When Ga0.875In0.125Sb (alloy, F-43m) is measured, the thermal conductivity is 0.08 W/(cm K), or 8 W/(m K) (polycrystal, 300 K). Within r2SCAN+rVV10, Ga7 In1 Sb8 (F-43m) is found to have a lattice thermal conductivity along a at 300 K by the Boltzmann equation in r2SCAN of 21.10 W/(m K), a lattice thermal conductivity along b at 300 K by the Boltzmann equation in r2SCAN of 21.10 W/(m K), a lattice thermal conductivity along c at 300 K by the Boltzmann equation in r2SCAN of 21.10 W/(m K), a free path beyond which half of the heat is carried at 300 K by the Boltzmann equation in r2SCAN of 320.6 nm, a mean lattice thermal conductivity with one isotope of each element at 300 K by the Boltzmann equation in r2SCAN of 21.39 W/(m K) and a share of the heat-carrying phonons' scattering that is by four-phonon collisions at 300 K by the Boltzmann equation in r2SCAN of 16.7 %.

BaGdCl5 (C2/c) was studied in r2SCAN+rVV10 (remark: without scattering by spins), where its lattice thermal conductivity along a at 300 K by the Boltzmann equation in r2SCAN equals 1.01 W/(m K), its lattice thermal conductivity along b at 300 K by the Boltzmann equation in r2SCAN equals 0.68 W/(m K), its lattice thermal conductivity along c at 300 K by the Boltzmann equation in r2SCAN equals 1.04 W/(m K), its mean lattice thermal conductivity with one isotope of each element at 300 K by the Boltzmann equation in r2SCAN equals 0.92 W/(m K) and its lattice thermal conductivity in its best direction at 300 K by the Boltzmann equation in r2SCAN equals 1.24 W/(m K).

Within r2SCAN+rVV10, N4 Sr4 Ti1 (P-1) is found to have a lattice thermal conductivity along a at 300 K by the Boltzmann equation in r2SCAN of 2.98 W/(m K), a lattice thermal conductivity along b at 300 K by the Boltzmann equation in r2SCAN of 2.70 W/(m K), a lattice thermal conductivity along c at 300 K by the Boltzmann equation in r2SCAN of 2.69 W/(m K), a free path beyond which half of the heat is carried at 300 K by the Boltzmann equation in r2SCAN of 38.9 nm, a mean lattice thermal conductivity with one isotope of each element at 300 K by the Boltzmann equation in r2SCAN of 2.87 W/(m K) and a share of the heat-carrying phonons' scattering that is by four-phonon collisions at 300 K by the Boltzmann equation in r2SCAN of 7.8 %.

tetragonal PdF2 was studied in DFT (r2SCAN) (remark: without scattering by spins), where its lattice thermal conductivity along a at 300 K by the Boltzmann equation in r2SCAN equals 9.11 W/(m K), its lattice thermal conductivity along b at 300 K by the Boltzmann equation in r2SCAN equals 9.11 W/(m K), its lattice thermal conductivity along c at 300 K by the Boltzmann equation in r2SCAN equals 14.33 W/(m K), its mean lattice thermal conductivity with one isotope of each element at 300 K by the Boltzmann equation in r2SCAN equals 10.97 W/(m K) and its lattice thermal conductivity in its best direction at 300 K by the Boltzmann equation in r2SCAN equals 14.33 W/(m K).